When Cu$_{2}$SnTe$_{2}$Se (Imm2) is calculated with r²SCAN+rVV10, the total magnetic moment is 0.00 μB/formula unit.